Computed values

HSE06 gives orthorhombic Cu2HgSnTe4 in Fmm2 a cell volume V of 971.8 Å³ and a number of atoms in the cell of 32.

r2SCAN+rVV10 predicts that triclinic NaV2Mo2O8(AsO4) in P-1 has a cell volume V (Z = 2) of 524.9 Å³.

Stillinger-Weber (force field) predicts that orthorhombic Cd5STe4 in Imm2 has a cell volume of 639.0 Å³ and a number of atoms in the cell of 20.

r2SCAN gives orthorhombic BaPdGa4 in Pmma a unit cell volume (12 atoms) of 260.3 Å³ and a volume per atom of 21.69 Å³.

Stillinger-Weber (force field) gives tetragonal CdZn5Te6 in P-4m2 a conventional cell volume (12 atoms) of 351.2 Å³.

r2SCAN+rVV10 predicts that monoclinic C6H5ON2Cl in P21/c has a conventional cell volume of 629.4 Å³ and a number of formula units Z of 4.

r2SCAN gives tetragonal Zr3Sn2 in P4/mbm a volume of the unit cell of 228.4 Å³, a number of atoms in the cell of 10 and a volume per atom of 22.84 Å³.

PBEsol gives Ta4GaAlC2 in Amm2 a unit cell volume of 225.3 Å³ and a number of atoms in the cell of 16.

LAK gives Si in I-42d a unit cell volume (24 atoms) of 529.7 Å³.

r2SCAN+SOC predicts that tetragonal LaAlSi in I41md has a volume of the unit cell of 275.8 Å³ and a number of formula units Z of 4.

GFN1-xTB (tight binding) predicts that SiSn in P63mc has a cell volume of 110.1 Å³, a number of atoms in the cell of 4 and a volume per atom of 27.52 Å³.

r2SCAN+rVV10 predicts that tetragonal Cs2ReI2Br4 in I4/mmm has a unit cell volume of 649.8 Å³, a number of formula units Z of 2 and a volume per atom of 36.10 Å³.

PBEsol predicts that Zn3PCl2I in Pm has a volume of the unit cell of 177.8 Å³, a number of atoms in the cell of 7 and a volume per atom of 25.40 Å³.

r2SCAN+rVV10 gives triclinic NaGeSi2BO8 in P-1 a cell volume (26 atoms) of 298.7 Å³.

MACE-MPA-0 (machine-learned potential) predicts that NiAs-type magnesium selenide has a unit cell volume (4 atoms) of 84.25 Å³ and a volume per atom of 21.06 Å³.

PBEsol predicts that rosiaite-type lead metaantimonate has a cell volume V of 131.3 Å³, a number of formula units Z of 1 and a volume per atom of 14.59 Å³.

r2SCAN gives MgPb6S7 in C2/m a cell volume V of 717.5 Å³, a number of atoms in the cell of 28 and a volume per atom of 25.62 Å³.

r2SCAN predicts that tetragonal PdCuAu in I4mm has a unit cell volume (6 atoms) of 87.66 Å³.

r2SCAN predicts that monoclinic CuPt2O3 in P2/m has a volume of the unit cell of 146.5 Å³ and a number of atoms in the cell of 12.

r2SCAN+D3(BJ) predicts that C12H8AgN5O3 in C2 has a cell volume V (Z = 2) of 618.0 Å³.

HSE06 gives monoclinic ZnCdHg4S2Se4 in Cm a cell volume of 649.6 Å³ and a number of atoms in the cell of 24.

r2SCAN gives orthorhombic Mn3NiZnGa in Immm a unit-cell volume of 327.8 Å³ and a number of atoms in the cell of 24.

PBEsol gives TiNi5 in Cmmm a conventional cell volume of 131.6 Å³ and a number of formula units Z of 2.

r2SCAN gives tetragonal YPdIn5 in P4/mmm a conventional cell volume of 163.3 Å³, a number of atoms in the cell of 7 and a volume per atom of 23.33 Å³.